First-principles data

When TiFe14Ge in #65 is calculated with r²SCAN, the distance to the convex hull is 31 meV/atom, the crystal binding energy relative to isolated atoms is 4.68 eV/atom, the electronic DOS g(E_F) is 0.49 per eV per atom, the bare electronic specific heat coefficient γ is 18.6 mJ/(mol K²) and the volumetric mass density is 7.79 g/cm³. We ran r²SCAN+rVV10, harmonic, at constant volume on Ba2PdZn in Amm2 and found that its harmonic heat capacity C_V at 298 K (r2SCAN) is 98.4 J/(mol K).